Calculated properties

At the r²SCAN+rVV10 level, the (001) GeMo2Nb2S8 surface [#64] (against: TiO2) shows a surface ionization energy (IE) calculated with a semilocal XC functional of 4.82 eV and a surface electron affinity Eea calculated with a semilocal XC functional of 4.12 eV.
According to r²SCAN with HSE06 band edges, the point defect Al_Ge in AgAlGe2O6 [#15] (remark: further charges may be stable) has an E_ZPL (electron capture, initial charge 0) of 1.84 eV, a Franck–Condon relaxation energy on electron trapping by the 0 charge state of 1.01 eV, an average phonon energy for electron capture in charge state 0 of 63 meV, a lower bound on the Huang–Rhys factor S for electron capture in charge state 0 of 16.2 and a PL peak position for radiative electron capture by the 0 charge state of 0.83 eV.
According to DFT-r2SCAN, Cu6Sn2Sr [#123] has a ρλ along the worst axis of 17.8 ×10⁻¹⁶ Ω m².
According to DFT-HSE06, In4S3 [#12] has a theoretical Eg of 1.10 eV.
According to r²SCAN+rVV10, tetragonal silver(I) iodide has a 298 K rms displacement ⟨u_c²⟩^(1/2) of silver atoms of 0.223 Å, a root-mean-square displacement of silver perpendicular to the c axis at 298 K of 0.220 Å, a 298 K rms displacement ⟨u_c²⟩^(1/2) of iodine atoms of 0.183 Å and a root-mean-square displacement of iodine perpendicular to the c axis at 298 K of 0.187 Å.
According to SevenNet-0 (machine-learned potential), CuNiTiW [#6] (remark: doubtful: it relaxed to a cell whose proportions differ from the given one's by over 8%) has an average volume per atom of 13.6 Å³/atom.
At the DFT-HSE06 level, the Si_Y-Si_Y complex in C-type yttrium(III) oxide (remark: the host may rearrange around Si_Y–Si_Y(+4)) shows a binding energy Eb for Fermi level at the host's own trapped hole's level (positive if bound) of 0.23 eV.
At the PET-OMAD-S (machine-learned potential) level, the (110) Ga2Mg3Zn3 surface [#63] (d_slab = 7.7 Å) (remark: doubtful: the cell, or its vacuum, may be too small for this result) shows a specific surface energy of 0.71 J/m2.
According to HSE06+D3(BJ), S6SnTiZr [#156] (-1% axial strain in the [11-20] direction) has a lowest optical-branch frequency at the BZ center (negative for an imaginary mode) of 29.86 cm⁻¹.
According to DFT-r2SCAN, BiMgF5 [P21/c] has an energy above the convex hull of 69 meV per atom, a cohesive energy of the solid of 4.27 eV/atom, a density ρ of 5.56 g/cm³ and an E_form (SOC) of -2.984 eV/atom.
According to DFT-r2SCAN, double perovskite NbO6SmSr2 has a square root of the a-axis mean-square displacement of Sr at 298 K of 0.089 Å, a Sr rms displacement from equilibrium along b, ⟨u_b²⟩^(1/2), at 298 K of 0.089 Å, a 298 K rms displacement ⟨u_c²⟩^(1/2) of strontium atoms of 0.091 Å, a square root of the a-axis mean-square displacement of Sm at 298 K of 0.069 Å, a Sm rms displacement from equilibrium along b, ⟨u_b²⟩^(1/2), at 298 K of 0.066 Å and a 298 K rms displacement ⟨u_c²⟩^(1/2) of samarium atoms of 0.070 Å.
According to r²SCAN+rVV10 with HSE06 band edges, Sb vacancy in AgIn2SbTe2 [Cmc21] (in the growth that favours it most) has a defect formation energy with EF halfway between the VBM and CBM of 0.76 eV.
According to DFT-r2SCAN, IrLi6O6 [#148] has a n(Ir 5d) per atom summed over filled states of 6.0, a VBM-referenced center of mass of the occupied Ir 5d partial DOS of -5.02 eV, a n(O 2p) per atom summed over filled states of 5.1 and a VBM-referenced center of mass of the occupied O 2p partial DOS of -2.60 eV.
According to DFT-r2SCAN, CuRhSe4Sn [#74] (at T = 600 K) has a 3rd-order/2nd-order force ratio in percent for thermal displacements with classical statistics of 24, a four-phonon scattering as a percentage of all scattering of heat-carrying phonons of 12 and a wave-like tunneling share of κL in percent of 10.
According to r²SCAN with HSE06 band edges, Cr vacancy in RbGaCr2O8 [C2/m] (in equilibrium with the phases into which the crystal would decompose) has a defect formation energy ΔHD,q (q = +2, EF = EV) of 1.17 eV, a defect formation energy ΔHD,q (q = +1, EF = EV) of 2.21 eV, a defect formation energy ΔHD,q (q = 0, EF = EV) of 5.06 eV, a defect formation energy ΔHD,q (q = -1, EF = EV) of 8.40 eV and a defect formation energy ΔHD,q (q = -2, EF = EV) of 12.33 eV.
At the OFR2 level, Cr2NbTaV2 [#115] (superlattice with a 2 + 2 repeat) shows a near-Fermi-level density of states (DOS, window half-width ≈ 0.4 eV) of 0.605 states/eV per atom.